Computed values

r²SCAN and r²SCAN+rVV10 predicts that orthorhombic AlYSe3 in No. 40 (remark: signs depend on the cell's orientation) has an ions' part of the Pockels coefficient (r33) of 1.40 pm/V, an ions' part of the Pockels coefficient (r23) of -1.46 pm/V, an ions' part of the Pockels coefficient (r51) of 0.23 pm/V, an ions' part of the Pockels coefficient (r13) of 0.34 pm/V and an ions' part of the Pockels coefficient (r42) of -0.29 pm/V.

r2SCAN meta-GGA gives tetragonal Rh6Sr2P5 in No. 139 a permittivity at 633 nm (ε1) of 0.82 and a permittivity at 633 nm (ε2) of 14.

r²SCAN with HSE06 band edges gives F incorporated on the S sublattice in orthorhombic GaScSr2S5 in No. 36 (Wyckoff position 4a (0, 0.35, 0.68)) (remark: further charges may be stable) a zero phonon line (hole capture at charge 0) of 2.64 eV.

r2SCAN meta-GGA predicts that LaIr3Ge2 in P6/mmm has a states at the Fermi level of 0.22 per eV per atom.

the Bethe-Salpeter equation (on r²SCAN's bands, from G0W0's gap) gives Pr4O4(PO4)Cl in Pmn21 (remark: 4f levels left out) a computed photon energy of the first bright exciton (counted from G0W0's gap) of 6.24 eV.

r²SCAN + spin-orbit coupling gives p-type carriers in monoclinic SnZnAsP in No. 9 (remark: The undoped crystal's own electrons and holes change the coefficient by 10 μV/K or more up to 10¹⁸ per cm³ at 900 K, and the second set's often at heavier doping and lower temperature too. Those values hang on the gap, and on giving electrons and holes the same relaxation time. r2SCAN usually makes a gap too narrow. HSE06 gives these bands a gap of 1.14 eV) a Seebeck coefficient at 900 K (doping 1e+18 per cm³) of 494 μV/K, a Seebeck coefficient at 900 K (doping 1e+19 per cm³) of 446 μV/K, a Seebeck coefficient at 900 K (doping 1e+20 per cm³) of 261 μV/K and a Seebeck coefficient at 900 K (doping 1e+21 per cm³) of 111 μV/K.

r²SCAN + spin-orbit coupling predicts that conduction electrons in orthorhombic La2BaO4 in No. 62 has a Seebeck coefficient at 300 K (doping 1e+18 per cm³) of -484 μV/K, a Seebeck coefficient at 300 K (doping 1e+19 per cm³) of -288 μV/K, a Seebeck coefficient at 300 K (doping 1e+20 per cm³) of -119 μV/K and a Seebeck coefficient at 300 K (doping 1e+21 per cm³) of -24 μV/K.

DFT (PBEsol) gives orthorhombic FeV2 in No. 63 a computed band gap of 0.00 eV.

r2SCAN meta-GGA gives Mg and Nb on each other's sites in Mg3Nb2O8 in Cmce (charge: 0) an energy to exchange two nearby atoms of 3.60 eV.

DFT (PBEsol) predicts that orthorhombic CoPTe in No. 31 has a bulk modulus of 138 GPa.

BLYP predicts that a (001)-oriented surface of orthorhombic Pd2Co in No. 71 (film thickness 16.2 Å) (remark: doubtful: it includes the strain energy of another functional's geometry) has a surface energy of 1.10 J/m2.

rVV10 gives a 2D sheet of monoclinic SiSSe in No. 14 (3 layers thick) a cleavage energy of 0.29 J/m2.